Simulation summary

At the r²SCAN+rVV10 level, C₂H₄N₄O₃S (space group P2₁/c) shows a cell volume V (Z = 4) of 573.4 Å³.
At the r²SCAN+rVV10 level, HfZrSnTe6 (space group P3m1) shows a unit cell volume (Z = 1) of 284.9 Å³.
According to PBEsol, SnRuSe (space group P2₁/c) has a unit cell volume (Z = 4) of 238.4 Å³ and a volume per atom of 19.87 Å³.
At the r2SCAN level, In2SiO (space group I-42d) shows a unit cell volume of 340.6 Å³, a number of formula units Z of 4 and a volume per atom of 21.29 Å³.
According to LDA, ScSBr (space group C2/m) has a unit cell volume (12 atoms) of 311.7 Å³.
According to PBE+D3(BJ), ReMo₃S₈ (space group P-6m2) has a unit cell volume (Z = 1) of 205.4 Å³.
At the r²SCAN+rVV10 level, Pt₂Ta (space group Cmcm) shows a unit cell volume (12 atoms) of 191.4 Å³.
According to PBEsol, MoNb₂ (space group I4/mmm) has a cell volume V of 100.2 Å³, a number of atoms in the cell of 6 and a volume per atom of 16.70 Å³.
According to LDA, LaMgNO (space group P4/mmm) has a unit cell volume of 59.07 Å³ and a number of formula units Z of 1.
At the r2SCAN level, Cu₁₄Pt₃Y₂ (space group R32) shows a unit cell volume (hexagonal axes, Z = 3) of 799.1 Å³.
At the PET-OMat-S (machine-learned potential) level, CuMgCaS₃ (space group P-62m) shows a unit cell volume (12 atoms) of 251.8 Å³.
According to PBE+D3(BJ), SnCdAs₂ (space group R3m) has a cell volume (hexagonal axes, 12 atoms) of 339.8 Å³.
According to r2SCAN, InGaO3 (space group R3c) has a unit cell volume (hexagonal axes) of 329.7 Å³ and a number of formula units Z of 6.
At the r²SCANh level, ZnCdGe₂Sb₄ (space group I-4) shows a cell volume V of 475.1 Å³ and a number of formula units Z of 2.
At the r2SCAN level, Re4As6S3 (space group R3m) shows a volume of the unit cell (hexagonal axes, Z = 3) of 734.8 Å³.
At the HISS level, GaAlY₆N₂ (space group Fm-3m) shows a cell volume of 852.8 Å³ and a number of formula units Z of 4.
According to r2SCAN, Rh₄Fe (space group I4/m) (remark: not the ground state) has a unit cell volume (Z = 2) of 135.5 Å³ and a volume per atom of 13.55 Å³.
At the r2SCAN level, Nb₂WV₂ (space group R-3m) shows a unit cell volume (hexagonal axes) of 234.3 Å³, a number of formula units Z of 3 and a volume per atom of 15.62 Å³.
According to PET-OMAD-S (machine-learned potential), Sb₆MoO₁₂ (space group R-3) has a unit-cell volume (hexagonal axes) of 872.5 Å³ and a number of atoms in the cell of 57.
According to r2SCAN, Zn₂Au₅Pd (space group Pbam) has a conventional cell volume (16 atoms) of 259.8 Å³.
At the r²SCAN-L level, Ba₂TlKBr₆ (space group R3) shows a unit cell volume (hexagonal axes, 30 atoms) of 1267 Å³.
At the PBEsol level, In₄AuSb (space group R-3m) shows a volume of the unit cell (hexagonal axes) of 481.9 Å³ and a number of formula units Z of 3.
At the r2SCAN level, SrLa4Ge3 (space group P-6c2) shows a volume of the unit cell of 499.7 Å³ and a number of atoms in the cell of 16.
At the r²SCAN+rVV10 level, GeSn₂S₃Se₃ (space group Cm) shows a unit cell volume (Z = 2) of 424.4 Å³ and a volume per atom of 23.58 Å³.
According to PBEsol, GaZnPO (space group Pca2₁) has a unit cell volume of 247.8 Å³ and a number of formula units Z of 4.
At the r²SCAN+rVV10 level, TaNiTe2 (space group Pmna) shows a cell volume V of 362.6 Å³ and a number of formula units Z of 4.
According to HSEsol, Co3NiCu8 (space group P-3m1) has a conventional cell volume (12 atoms) of 137.6 Å³.
According to r2SCAN, Au₂PrSi₂ (space group I4/mmm) has a unit cell volume (Z = 2) of 192.0 Å³.
At the LDA level, YLaN₂ (space group P4/mmm) shows a volume of the unit cell of 64.28 Å³, a number of atoms in the cell of 4 and a volume per atom of 16.07 Å³.
According to PET-OMAD-S (machine-learned potential), CsScSe2 (space group R-3m) has a cell volume (hexagonal axes) of 336.3 Å³ and a number of atoms in the cell of 12.
At the MS-PBEl level, AgCu₅Si (space group P4/mmm) shows a unit cell volume of 93.12 Å³ and a number of atoms in the cell of 7.
At the LDA level, Au (space group Fm-3m) shows a unit cell volume of 67.08 Å³, a number of atoms in the cell of 4 and a volume per atom of 16.77 Å³.